Computed values

Y2Si2O7 in P2_1/m
functional: r2SCAN
conduction-band Fröhlich electron–phonon coupling constant: 2.19
binding energy of the electron polaron: 157 meV
electron polaron effective mass: 0.76 m0
hole Fröhlich coupling constant: 7.72
average longitudinal optical (LO) phonon energy: 70 meV

SnCdCu2Te2S2 in Fmm2, V(Te), at the allowed chemical potentials that minimize its formation energy
functional: r2SCAN+rVV10 with HSE06 band edges
remark: further charges may be stable
formation energy at the VBM for charge state 0: 0.66 eV

PrSrKBr6 in P-31c
functional: r2SCAN+rVV10
conduction-band density-of-states effective mass: 6.7 m0
electron effective density of states (Nc) at 300 K: 4.4e+20 cm^-3
energy offset of the second conduction band from the first: 0.00 eV
hole effective mass mp*: 2.8 m0
effective hole mass for density of states calculations: 4.0 m0
300 K effective density of valence-band states NV: 2e+20 cm^-3

Ni2PbF6 in P-31m
functional: r2SCAN+U
electron effective mass m*: 6.50 m0

Zn9AgPd2 in P4/mmm
functional: r2SCAN
remark: metallic, and in good metals electrons carry most of the heat
Pugh's ratio B/G: 3.84
P-wave velocity VP: 4.27 km s⁻¹
S-wave velocity VS: 1.88 km s⁻¹
mean sound speed: 2.12 km s⁻¹
Debye temperature θD: 261 K
lower limit of lattice thermal conductivity: 0.76 W m-1 K-1

AuAgO2 in P2_1/c, Ag(i), assuming phase equilibrium with the bulk decomposition products
functional: r2SCAN with HSE06 band edges
formation energy at the VBM for charge state 0: 1.74 eV

Ni2YLaP2(01-12) surface in P-3m1, Ni-terminated, with P beneath
functional: r2SCAN
work function φ: 3.25 eV

HgMg2Te3 in Cc, H(i)
functional: the study of a defect (r2SCAN+rVV10, against HSE06's band edges)
E_form (mid-gap Fermi level, growth conditions favoring the defect): 1.64 eV

NiHoGe2 in Cmcm
functional: r2SCAN
N(EF): 0.37 per eV per atom

LiNbO3-type TiZnO3 in R3c, -0.8% [1-100] uniaxial strain
functional: PBEsol
static relative permittivity: 36.6
experimental value: unstrained TiZnO3 (R-3): static permittivity 20 (at 1 MHz)

Al4Au2Sr3 in C2/m
functional: r2SCAN
unscreened free-electron (Drude) plasma energy: 4.17 eV
smallest eigenvalue of the unscreened plasma frequency tensor: 3.57 eV
lowest plasmon frequency: 11.21 eV
Q_LSP (−ε′/ε″) at 633 nm: 1.5
opaque-surface solar absorptance α_sol: 34 %
daylight transmission at 10 nm thickness: 53 %

Pd4Ba2GeAs3 in P-4m2
functional: r2SCAN
dip position in the reflection spectrum: 460 nm
reflectance at the dip: 22 %

glassy Si23.6Zr5.5Al5.1O65.8
functional: r2SCAN+rVV10
remark: a learned potential made the glass
average Born effective charge of Al: 2.81 e
average Born effective charge of O: -1.78 e
average Born effective charge of Si: 3.34 e
average Born effective charge of Zr: 4.30 e

AgMgRuF6 in P-31c
functional: r2SCAN
vibrational free energy F_vib at T = 50 K: 49 meV/atom
vibrational free energy F_vib at T = 100 K: 46 meV/atom
vibrational free energy F_vib at T = 200 K: 32 meV/atom
vibrational free energy F_vib at T = 298 K: 9 meV/atom
vibrational free energy F_vib at T = 600 K: -100 meV/atom
vibrational free energy F_vib at T = 1000 K: -302 meV/atom

N2O(102) surface in Pnma
functional: r2SCAN+rVV10
surface energy σ: 0.13 J/m2

PdPrP in P6_3/mmc
functional: r2SCAN + spin-orbit coupling
remark: The undoped crystal's own electrons and holes change the coefficient by 10 μV/K or more up to 10²¹ per cm³ at 300 K, up to 10²¹ at 600 K and up to 10²¹ at 900 K, and the second set's often at heavier doping and lower temperature too. Those values, of which some even have their sign reversed, hang on the overlap, and on giving electrons and holes the same relaxation time. r2SCAN can close a real gap. In the DFT code and without spin-orbit coupling, HSE06 gives these bands no gap
intrinsic S at 300 K: -4 μV/K
intrinsic S at 600 K: -10 μV/K
intrinsic S at 900 K: -14 μV/K

Sr2ZnO3 in C2/c, at 300 K
functional: r2SCAN
wavenumber below which modes carry 50% of the heat in a polycrystal with 100 nm grains: 61 cm-1
wavenumber below which modes carry 90% of the heat in a polycrystal with 100 nm grains: 196 cm-1

K3Np3HfS8 in R-3m
functional: r2SCAN+rVV10
conduction-band density-of-states effective mass: 0.30 m0
electron effective density of states (Nc) at 300 K: 4e+18 cm^-3
energy offset of the next same-spin conduction band: 0.31 eV
energy separation to the opposite-spin conduction band minimum: 0.42 eV
hole effective mass mp*: 1.1 m0
effective hole mass for density of states calculations: 1.7 m0

Y2TeSe2 in Immm
functional: a model fitted to full electron-phonon transport (PBEsol, on bands fitted to HSE06's, with spin-orbit coupling)
p-type PF_max (averaged over directions, model fitted to full electron-phonon matrix elements): 3.6 μW/(cm K²)

Pd5SbSe in P4/mmm
functional: r2SCAN
interband part of Im ε(ω) at a photon energy of 0.5 eV: 41
interband part of Im ε(ω) at a photon energy of 0.75 eV: 37
interband part of Im ε(ω) at a photon energy of 1 eV: 27
interband part of Im ε(ω) at a photon energy of 1.25 eV: 27
interband part of Im ε(ω) at a photon energy of 1.5 eV: 22
interband part of Im ε(ω) at a photon energy of 2 eV: 14

ScLaOTe2 in P4/nmm
functional: MACE-MPA-0 (machine-learned potential)
shear modulus (VRH average): 26.64 GPa
E_Hill: 67.99 GPa
maximum phonon frequency at Γ (simulation cell): 483.6 cm-1
Voigt-Reuss-Hill Poisson ratio ν_VRH: 0.276
polycrystalline longitudinal sound velocity: 3.845 km s⁻¹
transverse sound velocity vt of the polycrystalline aggregate: 2.139 km s⁻¹

Hf3Se2, neutral V(Se) in a sheet, supercell of 20 atoms
functional: r2SCAN
remark: doubtful
work function φ: 3.85 eV

NiZnMg14O16 in Pmmm
functional: r2SCAN+U
vibrational free energy F_vib at T = 50 K: 72 meV/atom
vibrational free energy F_vib at T = 100 K: 72 meV/atom
vibrational free energy F_vib at T = 200 K: 67 meV/atom
vibrational free energy F_vib at T = 298 K: 56 meV/atom
vibrational free energy F_vib at T = 600 K: -14 meV/atom
vibrational free energy F_vib at T = 1000 K: -162 meV/atom

Mg2ZnSe2S in Cmc21
functional: HSE06
cell volume per atom: 24.1 Å^3/atom

ThB2C in R-3m
functional: r2SCAN
lightness (L*): 75
CIE 1976 a* coordinate: -2
b* value: 3
CIELAB chroma C*: 3

Pu2O2S in P-3m1, +0.8% [0001] uniaxial strain
functional: HSE06
total magnetic moment per atom: 2.00 μ_B/atom

C4H5N3S in P-1
functional: r2SCAN+rVV10
hull distance: 209 meV/atom
E_coh per atom: 4.62 eV atom⁻¹
crystallographic density Dx: 1.57 g/cm³

La4AsPS2 in P2/m
functional: r2SCAN+rVV10
plasma energy ħω_p: 4.13 eV
Fermi-surface rms average of vF: 7.01 ×10⁵ m/s
λ × ρ0: 20.8 ×10⁻¹⁶ Ω m²
smallest intraband plasma frequency: 3.96 eV
maximum plasma frequency: 4.32 eV
ρλ product along the best axis: 19.3 ×10⁻¹⁶ Ω m²

AlGa2LaMg in I-4m2, neutral V(Ga), supercell size: 25 atoms, reference: pure elements
functional: r2SCAN
formation energy: 1.04 eV

CaK2P2O6 in C2/m
functional: r2SCAN
VB1–VB2 splitting: 0.58 eV

Y2AuGa2 in C2/m
functional: r2SCAN
Y 4d PDOS at EF (states/eV/Y atom): 0.57
Au 5d PDOS at EF (states/eV/Au atom): 0.076
Ga 4s PDOS at EF (states/eV/Ga atom): 0.012
Ga 4p PDOS at EF (states/eV/Ga atom): 0.28

FeCo5Al4 in P4/mmm
functional: mBEEF
cell volume per atom: 11.3 Å^3/atom